Simulation summary

Task: estimate the DFT-r2SCAN result for BeHF (I2₁2₁2₁, No. 24) (-1% biaxial strain in the (100) plane).
Answer: volume 10.2 Å³ per atom

Task: estimate the SevenNet-l3i5 (machine-learned potential) result for Cr₆SnP (Pm-3, No. 200) (remark: without LO-TO splitting).
Answer: highest zone-center phonon frequency 440 cm⁻¹

Q: What does DFT-r2SCAN give for CrMnIr₆ (P4/mmm, No. 123)?
A: The wavelength (dip in reflectance) is 690 nm and the reflectance (dip in reflectance) is 60 %.

Q: What does r2SCAN + SOC give for Cd₂ScTaO₆ (P2₁/c, No. 14)?
A: The valence spin splitting is 0.00 meV, the valence spin splitting coefficient α is 0.00 eV Å, the conduction spin splitting is 0.00 meV and the conduction spin splitting coefficient α is 0.00 eV Å.

Q: What does DFT-r2SCAN give for GdRhTe (F-43m, No. 216)?
A: The volume is 23.4 Å³ per atom.

Task: estimate the r2SCAN+rVV10 with HSE06 band edges result for Ba₂SnO₄(001) covered by BAs(100).
Answer: valence offset (film less substrate) 3.89 eV and conduction offset (film less substrate) 1.22 eV

Q: What does r2SCAN+rVV10 give for Hf4Te5S (C2/m)?
A: The resistivity times mean free path along worst axis is 311 ×10⁻¹⁶ Ω m².

Task: estimate the r2SCAN+SOC result for MgZnCdSSe₂ (Cc, No. 9).
Answer: mean electron effective mass 0.18 electron masses

Task: estimate the MACE-MPA-0 (machine-learned potential) result for Zr₂Co (I4/mcm, No. 140).
Answer: lowest optical phonon at the zone centre (negative if imaginary) 91.74 cm⁻¹

Task: estimate the r2SCAN + SOC result for hole carriers in GaSnSbO₆ (P-31c, No. 163) (remark: The holes are so heavy that they may hop rather than move in bands, which the calculation assumes).
Answer: Seebeck coefficient at 900 K (doping 1e+18 per cm³) 940 μV/K, Seebeck coefficient at 900 K (doping 1e+19 per cm³) 742 μV/K, Seebeck coefficient at 900 K (doping 1e+20 per cm³) 543 μV/K and Seebeck coefficient at 900 K (doping 1e+21 per cm³) 344 μV/K

Task: estimate the DFT-r2SCAN result for the a-ZrO₂/Ta₃Ba interface (remark: a learned potential made the glass).
Answer: work function of the parted electrode 2.42 eV and unrelaxed work of separation 2.07 J/m²

Task: estimate the DFT-r2SCAN result for BaNd₂FeS₅ (I4/mcm, No. 140).
Answer: electrons per atom (filled shells, Ba 5p) 6.0, band centre from the valence band top (filled shells, Ba 5p) -13.48 eV, electrons per atom (filled shells, Nd 5d) 1.9, electrons per atom (filled shells, Fe 3d) 6.4, band centre from the valence band top (filled shells, Fe 3d) -3.68 eV and electrons per atom (filled shells, S 3p) 4.9

Task: estimate the r2SCAN+U result for LaCoSeO6 (P312).
Answer: electronic permittivity 4.49, ionic permittivity 9.99, refractive index 2.12, birefringence 0.164, reflectance below the gap 0.129 and electronic polarisability 13.9 Å³ per formula unit

Q: What does DFT-r2SCAN give for Tl₆UO₁₂ (R-3, No. 148)?
A: The r2SCAN gap without the coupling is 0.62 eV.

Task: estimate the r2SCAN+U result for CsMnPO₃F₃ (P2₁, No. 4).
Answer: formation energy -2.71 eV per atom

Task: estimate the r2SCAN+rVV10 result for La₃AlC₃ (Pmma, No. 51).
Answer: states at the Fermi level 0.48 per eV per atom